## orthorhombic InS (indium(II) sulfide) (space group #71)
r2SCAN+rVV10 results
shear modulus: 19.1 GPa
Young's modulus E: 49.7 GPa
Poisson coefficient: 0.30
D_calc: 4.70 g cm⁻³
K: 41.1 GPa
universal anisotropy index (5G_V/GR + KV/KR − 6): 3.4
lab value: InS (Pnnm): density 5.18 g/cm³

## trigonal RbCaBiBr₆ (space group #149)
r2SCAN+rVV10 results
ΔE_hull: 17 meV/atom
E_coh: 3.19 eV atom⁻¹
D_calc: 3.95 g cm⁻³
formation energy with SOC: -1.536 eV atom⁻¹

## CuPd2Te6 (space group P-31m)
r2SCAN+rVV10 results
Cu 3d orbital occupancy per atom: 9.7
normalized first moment of the occupied Cu 3d projected density of states about EF: -3.29 eV
Pd 4d orbital occupancy per atom: 9.1
normalized first moment of the occupied Pd 4d projected density of states about EF: -3.81 eV
Te 5s orbital occupancy per atom: 1.9
normalized first moment of the occupied Te 5s projected density of states about EF: -11.61 eV

## LaMg2Al9 (space group R-3m)
DFT-r2SCAN results
density of states at the Fermi level: 0.46 per eV per atom